Simulation summary

## Na5CuO4 (space group C2/m, No. 12)
GGA-PBEsol results
bulk modulus K: 56 GPa

## TaNbRu4Ir2 (space group I4/mmm)
SevenNet-0 (machine-learned potential) results
bulk modulus K: 287 GPa

## Y2PdSi2 (space group C2/m, No. 12)
r2SCAN meta-GGA results
bulk modulus K: 105 GPa

## Sr6ZnIr2O12 (space group C2/m, No. 12)
r2SCAN meta-GGA results
bulk modulus K: 126 GPa

## ordered In0.2Al0.8P0.4As0.6 (space group I-4m2, No. 119)
HSE06 hybrid DFT results
bulk modulus K: 78 GPa

## Ca3SeF3 (space group R-3, No. 148)
r2SCAN meta-GGA results
bulk modulus K: 58 GPa

## Y4ZrP5 (space group I4/mmm, No. 139)
r2SCAN meta-GGA results
bulk modulus K: 99 GPa

## YMgPdZn (space group F-43m, No. 216)
r2SCAN meta-GGA results
bulk modulus K: 80 GPa

## Ba7Ca2Mn3V2O20 (space group R-3m, No. 166)
r²SCAN+U results
bulk modulus K: 96 GPa

## La2CoAuN (space group P4/mmm, No. 123)
r2SCAN meta-GGA results
bulk modulus K: 101 GPa

## Ti4TaNi5Sn5 (space group R3m, No. 160)
r2SCAN meta-GGA results
bulk modulus K: 142 GPa

## ordered Ba0.5Sr0.5AgBi (space group P-3m1, No. 164)
r²SCAN+rVV10 results
bulk modulus K: 42 GPa

## AgZn2InTe4 (space group I-42m, No. 121)
r²SCAN+rVV10 results
bulk modulus K: 48 GPa

## Ca9In2O12 (space group P-1, No. 2)
r2SCAN meta-GGA results
bulk modulus K: 112 GPa

## hafnium(II) oxide (HfO) (space group P-62m, No. 189)
GGA-PBEsol results
bulk modulus K: 226 GPa

## Mn2Al3Si2 (space group Cm, No. 8)
r2SCAN meta-GGA results
bulk modulus K: 124 GPa